r2SCAN gives Cu₂ZnSnS₄ (space group I4̄) a calculated bandgap of 0.5 eV.

r2SCAN+rVV10 shifted to the HSE06 gap predicts that LuGaSe₂ (space group R3̄m) has a calculated absorption onset relative to the band gap of 1.61 eV, a direct absorption onset at α = 10 μm⁻¹ of 3.15 eV, a direct absorption coefficient at 589 nm of 0.24 per μm and an ideal solar cell efficiency for a 0.5 μm thick absorber with direct absorption only of 4.4 %.

r2SCAN+rVV10 gives TiSeTe (space group P63mc) a calculated bandgap of 0.0 eV.

r2SCAN gives Zr₂CuAl (space group Amm2) a mean Bader charge on zirconium atoms of 1.09 e, a mean Bader charge on copper atoms of -1.69 e and a mean Bader charge on aluminum atoms of -0.49 e.

r2SCAN predicts that Ca₃Mg₂Au₃ (space group P6₃/mcm) has an ε2 at 3 eV excluding the intraband (Drude) term of 3.3 and an ε2 at 5 eV excluding the intraband (Drude) term of 4.4.

HSE06 gives BaScPuO6 (space group P-31c) a calculated bandgap of 3.1 eV.

r2SCAN predicts that Pd4CuAs2 (space group P4/mmm) has an ε2 at 0.5 eV excluding the intraband (Drude) term of 45, an ε2 at 0.75 eV excluding the intraband (Drude) term of 36, an ε2 at 1 eV excluding the intraband (Drude) term of 29, an ε2 at 1.25 eV excluding the intraband (Drude) term of 25, an ε2 at 1.5 eV excluding the intraband (Drude) term of 22 and an ε2 at 2 eV excluding the intraband (Drude) term of 14.

r2SCAN predicts that ErMn₂Ge₂ (space group I4/mmm) has an E_f of -0.6 eV atom⁻¹.

r2SCAN+rVV10 gives C9H11N3O2S (space group Cc) an electron density-of-states effective mass of 6.2 m_e, an effective DOS Nc (T = 300 K) of 3.9e+20 cm^-3, a spacing of the two lowest CBs of 0.00 eV, an effective mass (holes) of 14 m_e, a density-of-states mass md* for holes of 11 m_e and a valence band effective density of states Nv at 300 K of 9.8e+20 cm^-3.

r2SCAN+U gives CaFeO2Br (space group C2/m) an effective mass of electrons of 46.00 m_e.

AM05 gives TiAgAu (space group I4mm) a calculated bandgap of 0.0 eV.

r2SCAN gives YLuTa₂N₄ (space group P3̄m1) (superlattice with 3/3 periodicity) an E_f of -1.7 eV atom⁻¹.

r2SCAN predicts that CdHgZnS₃ (space group P3m1) has a lowest ω_opt(Γ) (< 0 if imaginary) of 25.17 cm⁻¹, a directionally averaged lattice thermal conductivity κL at 300 K of 1.828 W/m-K, a phonon thermal conductivity κph in the plane normal to c at 300 K of 2.067 W/m-K, a lattice thermal conductivity in the c direction at 300 K of 1.348 W/m-K and an average κL at 300 K (isotopically pure) of 1.851 W/m-K.

r2SCAN predicts that CaPd₁₂ (space group P6/mmm) has an E_f of -0.1 eV atom⁻¹.

r2SCAN gives Dy₂AlGe₂ (space group P4/mbm) an ε2 at 0.5 eV excluding the intraband (Drude) term of 37, an ε2 at 0.75 eV excluding the intraband (Drude) term of 27, an ε2 at 1 eV excluding the intraband (Drude) term of 17, an ε2 at 1.25 eV excluding the intraband (Drude) term of 18, an ε2 at 1.5 eV excluding the intraband (Drude) term of 20 and an ε2 at 2 eV excluding the intraband (Drude) term of 26.

r2SCAN predicts that Sc4CCl6 (space group Pbam) has an abs. cross section per particle volume (small sphere in water, 400–700 nm) of 15 μm²/μm³ and an abs. cross section per particle volume (small sphere in water, 700–1350 nm) of 9.1 μm²/μm³.

r2SCAN+rVV10 gives Ag₃RuCl₆ (space group R3̄) a maximum local magnetic moment of 0.72 μB, a magnetic polarization J of 0.00 T and an energy of the lowest non-ferromagnetic order relative to the ferromagnetic state of -3 meV per magnetic atom.

r2SCAN+rVV10 predicts that LuOCl (space group R3̄m) has a calculated band gap of the monolayer of 5.06 eV and a calculated minimum direct band gap of the monolayer of 5.52 eV.

r2SCAN gives Ni₉Si₄B₂ (space group I4̄2m) an abs. cross section per particle volume (small sphere in water, 400–700 nm) of 16 μm²/μm³ and an abs. cross section per particle volume (small sphere in water, 700–1350 nm) of 5.5 μm²/μm³.

r2SCAN+rVV10 and r2SCAN predicts that AuInSe₂ (space group I4̄2m) (remark: signs depend on the cell's orientation) has a piezoelectric stress coefficient e14 of -0.01 C/m2 and a piezoelectric stress coefficient e36 of -0.04 C/m2.

r2SCAN gives V₅Mn₃ (space group P4/mmm) (remark: metallic, and in good metals electrons carry most of the heat) a K/μ of 0.87, a longitudinal wave speed cL of 5.27 km/s, a shear sound velocity of 3.55 km/s, an average sound velocity of 3.88 km/s, a θ_Debye of 495 K and a theoretical minimum κL of 1.3 W/m-K.

r2SCAN gives La₃RhGa₃Ge₂ (space group P6̄2m) an abs. cross section per particle volume (small sphere in water, 400–700 nm) of 11 μm²/μm³ and an abs. cross section per particle volume (small sphere in water, 700–1350 nm) of 3.6 μm²/μm³.

HSE06 with spin–orbit coupling predicts that holes in Ca2Mg2As2O (space group I4/mmm) has a S (900 K, doping 1e+18 cm⁻³) of 719 μV K⁻¹, a S (900 K, doping 1e+19 cm⁻³) of 521 μV K⁻¹, a S (900 K, doping 1e+20 cm⁻³) of 329 μV K⁻¹ and a S (900 K, doping 1e+21 cm⁻³) of 172 μV K⁻¹.

r2SCAN gives CuPuZrS₄ (space group Imma) a Cu 3d projected DOS at the Fermi level (states/eV per Cu atom) of 0.009, a Pu 6d projected DOS at the Fermi level (states/eV per Pu atom) of 0.027, a Pu 5f projected DOS at the Fermi level (states/eV per Pu atom) of 1.22, a Zr 4d projected DOS at the Fermi level (states/eV per Zr atom) of 0.095 and a S 3p projected DOS at the Fermi level (states/eV per S atom) of 0.017.

r2SCAN+rVV10 gives Sb2O2(SO4) (space group P21212) a Vzz(Sb) of -45.8 ×10²¹ V/m², a η of the EFG at Sb of 0.76, a Sb quadrupolar coupling constant CQ (absolute value) of 601 MHz, a highest NQR transition frequency for Sb of 166 MHz, a Vzz(S) of -1.22 ×10²¹ V/m² and a η of the EFG at S of 0.72.

r2SCAN predicts that a randomly mixed alloy of Mo₀.₂₃₃Ta₀.₇₆₇B (space group Cmcm) has an E_f of -0.8 eV atom⁻¹.

r2SCAN gives CaLa₂PtO₆ (space group P2₁/c) (T/K = 300) an a-axis phonon thermal conductivity κph of 3.5 W/m-K, a κ_lat (b axis) of 3.3 W/m-K and a LTC along the c-axis of 3.4 W/m-K.

r2SCAN+rVV10 gives ordered Cd₀.₈Zn₀.₂Se (space group R3m) a nearest-neighbour bond length d(Zn–Se) of 2.44 angstrom and a nearest-neighbour bond length d(Cd–Se) of 2.62 angstrom.

PBEsol+U gives Cu₂V₂O₇ (space group Fdd2) (remark: without LO-TO splitting) a highest Γ-point phonon frequency of 994 cm⁻¹.

r2SCAN predicts that MgPdO₃ (space group R3c) (T/K = 300) has an upper cut-off frequency enclosing 50% of the integrated spectral thermal conductivity κ(ω) of 96 cm⁻¹ and an upper cut-off frequency enclosing 90% of the integrated spectral thermal conductivity κ(ω) of 198 cm⁻¹.

r2SCAN+U+rVV10 gives SnVF₄ (space group C2/m) a mean atomic volume of 16 Å3/atom.

r2SCAN gives Cs4Np3Si4O17 (space group C2/m) an energy separation to the next valence band of the same spin of 0.04 eV.